Computed values

Q: What does vdW-DF-cx give for V$_4$GaPb (P4/mmm)?
A: The density of states within about 0.2 eV of the Fermi energy is 0.669 states/eV per atom.

Q: What does hybrid DFT (HSE06) give for a Pt$_2$Te(0001) slab (P6$_3$/mmc) (t$_{film}$ = 8.7 Å)?
A: The density of states within about 0.2 eV of the Fermi energy is 0.392 states/eV per atom.

Task: estimate the DFT (r2SCAN) result for MoIrRh3Ni3 (P-4m2).
Answer: density of states within about 0.2 eV of the Fermi energy 1.546 states/eV per atom, G$_H$ 108.0 GPa, polycrystalline Young's modulus (Hill) 286.1 GPa, stiffness matrix element C11 362.0 GPa, stiffness matrix element C12 235.4 GPa and stiffness matrix element C13 216.4 GPa

Q: What does r2SCAN+rVV10 give for Zr$_2$Ir$_2$SnAl (P$\bar{6}$m2)?
A: The density of states within about 0.2 eV of the Fermi energy is 0.614 states/eV per atom.

Q: What does DFT-PBEsol give for Au4Zn (R-3m)?
A: The density of states within about 0.2 eV of the Fermi energy is 0.299 states/eV per atom.

Task: estimate the DFT (r2SCAN) result for Hf$_4$AlC$_2$Se (P$\bar{6}$m2) (ε$_{biax}$ = +0.75% in the (0001) plane).
Answer: density of states within about 0.2 eV of the Fermi energy 0.180 states/eV per atom, strain energy E$_s$ 1.925 meV/atom and avg. in-plane stress (+ = tension) 2.497 GPa

Q: What does DFT (r2SCAN) give for La$_2$NBi (P4/nmm)?
A: The density of states within about 0.2 eV of the Fermi energy is 0.085 states/eV per atom.

Q: What does sX-LDA give for Sc2InTe (P63/mmc) (on the lattice of Sc2InSe)?
A: The density of states within about 0.2 eV of the Fermi energy is 0.498 states/eV per atom.

Q: What does DFT (LDA) give for VZn$_2$Al (P4/mmm) (same cell size and shape as NbZn$_2$Al)?
A: The density of states within about 0.2 eV of the Fermi energy is 0.390 states/eV per atom and the average Fermi velocity is 3.922 10⁵ m/s.

Task: estimate the DFT (r2SCAN) result for CoFe$_7$ (Fm$\bar{3}$m).
Answer: density of states within about 0.2 eV of the Fermi energy 0.852 states/eV per atom, electron spin polarization in an energy window around E$_F$ -70.37 % and largest local spin magnetic moment μ$_{spin}$ 2.908 μB

Q: What does WC give for VRuCoSi$_3$ (R3m) ((0001) biaxial strain, ε$_∥$ = +2%, ε$_⊥$ = 0)?
A: The density of states within about 0.2 eV of the Fermi energy is 0.770 states/eV per atom.

Task: estimate the rVV10 result for OsOI2 (Immm).
Answer: density of states within about 0.2 eV of the Fermi energy 0.389 states/eV per atom and average Fermi velocity 5.623 10⁵ m/s

Task: estimate the hybrid DFT (HSE06) result for Hf$_4$IrAu (P4/mmm) (uniaxial [001] strain of +3%, laterally clamped).
Answer: density of states within about 0.2 eV of the Fermi energy 0.344 states/eV per atom, strain energy E$_s$ 10.00 meV/atom and uniaxial stress σ (positive in tension) 5.649 GPa

Task: estimate the hybrid DFT (HSE06) result for Ta5Rh (P4/mmm) (+2% biaxial strain in the (001) plane, other dimensions held).
Answer: density of states within about 0.2 eV of the Fermi energy 0.675 states/eV per atom, strain energy E$_s$ 21.49 meV/atom and avg. in-plane stress (+ = tension) 9.467 GPa

Task: estimate the r2SCAN+rVV10 result for TiMn2Ga (Fm-3m) (+2.4% biaxial strain in the (001) plane) (remark: doubtful).
Answer: density of states within about 0.2 eV of the Fermi energy 0.735 states/eV per atom, average Fermi velocity 3.977 10⁵ m/s, electron spin polarization in an energy window around E$_F$ -27.34 %, largest local spin magnetic moment μ$_{spin}$ 3.279 μB, strain energy E$_s$ 6.518 meV/atom and avg. in-plane stress (+ = tension) 3.118 GPa

Task: estimate the hybrid DFT (HSE06) result for YFe$_2$GeP (I4mm) (+2.4% [110] uniaxial strain).
Answer: density of states within about 0.2 eV of the Fermi energy 0.320 states/eV per atom

Task: estimate the v2-sregTM result for TiRu$_2$MoN$_4$ (P3m1).
Answer: density of states within about 0.2 eV of the Fermi energy 0.700 states/eV per atom

Task: estimate the DFT-PBEsol result for LaYGa$_2$ (P4/mmm).
Answer: density of states within about 0.2 eV of the Fermi energy 0.534 states/eV per atom, average Fermi velocity 4.022 10⁵ m/s, G$_H$ 33.66 GPa, polycrystalline Young's modulus (Hill) 86.16 GPa, stiffness matrix element C11 87.40 GPa and stiffness matrix element C12 53.72 GPa

Q: What does DFT (LDA) give for C49 TiSi$_2$ (Cmcm) (uniaxial [001] strain of +4.5%, laterally clamped)?
A: The density of states within about 0.2 eV of the Fermi energy is 0.282 states/eV per atom, the strain energy E$_s$ is 26.29 meV/atom and the uniaxial stress σ (positive in tension) is 13.14 GPa.

Q: What does DFT-PBEsol give for the (0001) surface of Ca4Pd2Au (R-3m) (8.1 Å film)?
A: The density of states within about 0.2 eV of the Fermi energy is 0.610 states/eV per atom.

Task: estimate the MS-PBEl result for Pt$_3$Ni$_3$PdSi$_2$ (I$\bar{4}$m2) (at 6 gigapascals).
Answer: density of states within about 0.2 eV of the Fermi energy 0.753 states/eV per atom

Q: What does rMS-RPBEl give for CuSn2 (R-3m) (on the lattice of AuSn2)?
A: The density of states within about 0.2 eV of the Fermi energy is 0.486 states/eV per atom.

Q: What does DFT (r2SCAN) give for a ScPt$_2$Zn(100) slab (I$\bar{4}$m2) (t$_{film}$ = 3.8 Å)?
A: The density of states within about 0.2 eV of the Fermi energy is 0.477 states/eV per atom.

Q: What does DFT-PBEsol give for SrAuAs (P-6m2)?
A: The density of states within about 0.2 eV of the Fermi energy is 0.254 states/eV per atom, the average Fermi velocity is 3.868 10⁵ m/s, the G$_H$ is 31.72 GPa, the polycrystalline Young's modulus (Hill) is 81.70 GPa, the stiffness matrix element C11 is 140.7 GPa and the stiffness matrix element C12 is 72.17 GPa.

Task: estimate the vdW-DF result for NbWAl (Fmm2).
Answer: density of states within about 0.2 eV of the Fermi energy 0.481 states/eV per atom

Q: What does r2SCAN+rVV10 give for WCu4 (I4/m)?
A: The density of states within about 0.2 eV of the Fermi energy is 0.635 states/eV per atom.

Q: What does DFT-PBEsol give for an ε-Ti$_2$N(110) slab (t$_{film}$ = 13.9 Å)?
A: The density of states within about 0.2 eV of the Fermi energy is 0.734 states/eV per atom.

Task: estimate the r2SCAN+rVV10 result for Nb3Se (Pm-3n).
Answer: density of states within about 0.2 eV of the Fermi energy 0.542 states/eV per atom

Q: What does hybrid DFT (HSE06) give for Ca$_2$Pt$_2$Cd (Immm)?
A: The density of states within about 0.2 eV of the Fermi energy is 0.327 states/eV per atom.

Task: estimate the DFT (LDA) result for AuGeAs$_2$ (C2/m) (ε$_{biax}$ = +1% in the (100) plane).
Answer: density of states within about 0.2 eV of the Fermi energy 0.329 states/eV per atom and average Fermi velocity 8.791 10⁵ m/s

Q: What does WC give for ordered W$_{0.5}$Mo$_{1.5}$Nb (Amm2)?
A: The density of states within about 0.2 eV of the Fermi energy is 0.520 states/eV per atom.

Task: estimate the vdW-DF-cx result for NiCo2Pd (P4mm).
Answer: density of states within about 0.2 eV of the Fermi energy 1.051 states/eV per atom, average Fermi velocity 3.240 10⁵ m/s, electron spin polarization in an energy window around E$_F$ -65.83 % and largest local spin magnetic moment μ$_{spin}$ 1.713 μB